With PET-MAD-S 1.6 (machine-learned potential), we obtain for CsKAgSbCl<sub>6</sub> in P4/nmm, #129 a unit cell volume of 602.7 Å³ and a number of formula units Z of 2.
With SevenNet-0 (machine-learned potential), we obtain for CdZn<sub>3</sub>Te<sub>4</sub> in P-43m, #215 a conventional cell volume of 249.1 Å³ and a number of formula units Z of 1.
With r2SCANh, we obtain for AlSbTe in C2/m, #12 a volume of the unit cell (Z = 8) of 858.7 Å³.
With WC, we obtain for YNiAs in P6<sub>3</sub>/mmc, #194 a unit cell volume (Z = 2) of 106.4 Å³.
Calculations on TiV<sub>2</sub>TaC<sub>4</sub> in Pmm2, #25 with DFT (r2SCAN) yield a cell volume V (Z = 1) of 78.52 Å³ and a volume per atom of 9.815 Å³.
Calculations on spinel MgAl<sub>2</sub>S<sub>4</sub> with DFT (r2SCAN) yield a unit cell volume (56 atoms) of 1056 Å³ and a volume per atom of 18.86 Å³.
With PET-MAD-S 1.6+D3(BJ) (machine-learned potential), we obtain for Al<sub>4</sub>B<sub>4</sub>N<sub>4</sub>SbAs<sub>3</sub> in P-6m2, #187 a volume of the conventional unit cell (Z = 1) of 262.9 Å³ and a volume per atom of 16.43 Å³.
With PET-OMat-S (machine-learned potential), we obtain for Ni<sub>5</sub>Al<sub>2</sub>In in Cmmm, #65 a unit-cell volume (Z = 2) of 201.2 Å³.